Crystal, Symmetry, System, Method, Remark, Result
SrMo3O6(PO4)2, P21/m, -, r²SCAN+U and HSE06, -, strongest infrared line wavenumber 977 cm-1; highest infrared intensity among the vibrational modes 3218 km/mol; total intensity of the IR-active modes 20841 km/mol; maximum polar-mode LO frequency ωLO 1219 cm-1
CsBC3ClF9, P213, -, r2SCAN, -, modulus of elasticity in shear 4.9 GPa; elastic modulus (E) 12.4 GPa; transverse contraction ratio 0.28; volumetric mass density 2.81 g/cm^3; bulk modulus (K) 9.4 GPa; universal anisotropy factor AU 0.27
Pt3Au7 (11-2) surface, C2/m, -, r2SCAN, -, r2SCAN-calculated energy of nondissociative adsorption of N2 -0.42 eV
Ba2(BO3)Br, P-3m1, -, r²SCAN+rVV10, -, net magnetic moment μ 0.0 Bohr magnetons per atom
C22H15NOS, P-1, -, HSE06, -, calculated smallest valence-to-conduction band separation at the same k-point 2.64 eV; calculated energy gap including spin-orbit interaction 2.64 eV
Rb2VCl4, I4/mmm, -, r²SCAN+SOC, -, orbital moment per V atom (M ∥ c) -0.025 μB; m_orb(V) for M ∥ [110] -0.024 μB
Ba2Zr3O8, C2/m, -, r2SCAN, -, energy above the hull (EAH) 91 meV/atom; cohesive energy of the solid 6.91 eV atom⁻¹; volumetric mass density 5.19 g/cm^3
ZnScF5, C2/c, holes, HSE06+SOC, -, (PF/τ)_max (300 K) 9.7 ×10¹⁰ W/(m K² s); (PF/τ)_max (600 K) 14 ×10¹⁰ W/(m K² s); (PF/τ)_max (900 K) 14 ×10¹⁰ W/(m K² s)
Fe2Al3Si, Fd-3m, -, r2SCAN, "The state that began with all its spins parallel has lost its moments, and lies 39 meV per spin above this order in r2SCAN, which is far less than parallel spins do in the model. So its spins don't follow the model, and none of these values can be relied on", antiferromagnetic ordering temperature 386 K; mean-field transition temperature TMF 577 K; magnon bandwidth 318 meV; speed of the fastest magnons 110 km s⁻¹
Na2O, Fm-3m, -, DD-r²SCANH, -, calculated energy band gap 5.3 eV
PbCd3SeTe3, Pmm2, "neutral Pb-site vacancy, pure-element reservoirs, 32-atom supercell", vdW-DF3-opt2, doubtful: it includes the strain energy of another functional's geometry, formation energy 1.7 eV
AuIn5S8, F-43m, -, r2SCAN, without LO-TO splitting, maximum zone-center phonon frequency (no LO-TO splitting) 367 cm-1
BiBO3, P21/c, "Se on the O site (site 1 of 3), on 1 of 24 sublattice sites", r2SCAN, -, substitution energy E_sub 4.0 eV
Mn3NpO6F2, C2/m, -, HSE06, -, calculated smallest valence-to-conduction band separation at the same k-point 1.96 eV
Cu2TiTe3, C2/m, -, r2SCAN, -, optical absorption per unit volume of a small spherical particle in water between 400 and 700 nm 14 μm²/μm³; optical absorption per unit volume of a small spherical particle in water between 700 and 1350 nm 3.8 μm²/μm³
AgTiTeO6, C2/c, temp. 600 K, r2SCAN, -, third-order anharmonic force in classically sampled thermal configurations as a percent of the harmonic force 21; Γ_4ph as a percentage of Γ_total for heat-carrying phonons 14; percentage contribution of tunneling to thermal conductivity 13